{"formula": "Hf2La2O7/GaAs", "xc": "dielectric-dependent PBE0", "remark": "a learned potential made the glass; this method failed its lab check", "calculated insulator gap [eV]": 5.764}
{"formula": "Hf0.9Si0.1O2/InP", "xc": "dielectric-dependent PBE0", "remark": "a learned potential made the glass; this method failed its lab check", "calculated insulator gap [eV]": 6.478}
{"formula": "PYO4/4H-SiC", "xc": "dielectric-dependent PBE0", "remark": "a learned potential made the glass", "calculated insulator gap [eV]": 8.07}
{"formula": "Si0.6La0.4O1.8/InGaAs2", "xc": "dielectric-dependent PBE0", "remark": "a learned potential made the glass; this method failed its lab check", "calculated insulator gap [eV]": 7.354}